crystal, space group, case, functional, remark, result
InPbSb, P63mc, -1.5% (0001) biaxial strain, hybrid DFT (HSE06), -, mean density of states in a window of roughly ±0.2 eV centred on EF 0.284 states/eV per atom
Cu3AsS2Se2, Fmm2, +0.8% (100) biaxial strain, vdW-DF3-opt1, -, mean density of states in a window of roughly ±0.2 eV centred on EF 0.249 states/eV per atom
Cs2AuIrCl6, Fm-3m, -, DFT-PBEsol, -, mean density of states in a window of roughly ±0.2 eV centred on EF 0.755 states/eV per atom
PdV, Pm-3m, -, DFT (r2SCAN), -, mean density of states in a window of roughly ±0.2 eV centred on EF 1.135 states/eV per atom; maximum site-projected spin moment 2.222 Bohr magnetons
Ca3Mg, Cmcm, [001] axis strained uniaxially by +1.5%, MS-B86bl, -, mean density of states in a window of roughly ±0.2 eV centred on EF 1.134 states/eV per atom
PuPt2, Fd-3m, -, DFT-PBEsol, -, mean density of states in a window of roughly ±0.2 eV centred on EF 2.675 states/eV per atom; spin polarisation near the Fermi level 85.35 %; Hill shear modulus 87.08 GPa; VRH Young's modulus 226.2 GPa; elastic constant C11 283.4 GPa; elastic constant C12 138.8 GPa
rock-salt gallium telluride, -, -, OFR2, -, mean density of states in a window of roughly ±0.2 eV centred on EF 0.391 states/eV per atom; average Fermi velocity 11.49 10⁵ m/s
MgLa2Al, Fm-3m, "(110) face, 8.1 Å thick film", HSE12s, doubtful, mean density of states in a window of roughly ±0.2 eV centred on EF 0.793 states/eV per atom
ScMn2Ga4, I4/mmm, -, DFT (r2SCAN), -, mean density of states in a window of roughly ±0.2 eV centred on EF 0.562 states/eV per atom; spin polarisation near the Fermi level -14.58 %; Hill shear modulus 56.04 GPa; VRH Young's modulus 134.3 GPa; elastic constant C11 170.7 GPa; elastic constant C12 54.13 GPa
Ti2PBi, P63/mmc, -, DFT (r2SCAN), -, mean density of states in a window of roughly ±0.2 eV centred on EF 0.384 states/eV per atom
Zr2Cu2GaAl, P-6m2, at the lattice parameters of Zr2Pt2GaAl, DFT (r2SCAN), -, mean density of states in a window of roughly ±0.2 eV centred on EF 0.683 states/eV per atom; direction-averaged ωp 4.636 eV; free-carrier plasma energy in the ab plane 2.686 eV; Drude ħω_p (c-axis component) 7.074 eV; ρ0λ averaged over transport directions 10.63 10⁻¹⁶ Ω m²; ρλ perpendicular to the c-axis 30.88 10⁻¹⁶ Ω m²
SrCuGe, P63/mmc, -, r2SCAN+SOC, -, mean density of states in a window of roughly ±0.2 eV centred on EF 0.745 states/eV per atom